Crystal; Space group; Functional; Result
LiZrRhSn; F-43m; r2SCAN; "conventional cell volume 267.4 Å³; number of atoms in the cell 16"
In3Al2As2Sb3; Cm; r2SCAN; cell volume (20 atoms) 599.3 Å³
Pd8AuGe2; C2/m; PBEsol; conventional cell volume (Z = 2) 327.0 Å³
BeCd3S4; I-42m; PBEsol; unit-cell volume (Z = 2) 343.7 Å³
Hf3C2N; I4/mmm; PBEsol; "volume of the conventional unit cell (Z = 2) 143.1 Å³; volume per atom 11.92 Å³"
IrO2; P42/mnm; PBE; "volume of the conventional unit cell (6 atoms) 65.32 Å³; volume per atom 10.89 Å³"
AgAuRu2Se5; Pc; r2SCAN+rVV10; "unit-cell volume 1366 Å³; number of formula units Z 8"
Y6MnGe2S14; P3; r2SCAN; volume of the conventional unit cell (Z = 1) 487.4 Å³
CaVO2Se; Amm2; PBE; unit cell volume (Z = 2) 159.4 Å³
Sc2HfNiCu2Al3; Amm2; r2SCAN+rVV10; "conventional cell volume 287.2 Å³; number of atoms in the cell 18"
Sb4SSeTe4; Pm; PBE+D3(BJ); "unit-cell volume 291.2 Å³; number of formula units Z 1; volume per atom 29.12 Å³"
MoS3 (molybdenum trisulphide); P63; r2SCAN; "unit cell volume 170.1 Å³; number of formula units Z 2"